DFT results

## Rb3Ca2UO6 in C2/m
r2SCAN+U results
width of the fully spin-polarized energy window below the VBM: 1.38 eV
opposite-spin CBM relative to the overall CBM: 0.14 eV

## hexagonal hafnium silver tin nitride (Hf4AgSnN2) in P-6m2
PET-OMat-S (machine-learned potential) results
elastic constant C44: 68.21 GPa
Poisson's ratio (Voigt–Reuss–Hill average): 0.298
speed of sound (longitudinal, polycrystalline): 4.404 km/s
polycrystalline transverse sound velocity: 2.363 km/s
θ_D^el: 308.5 K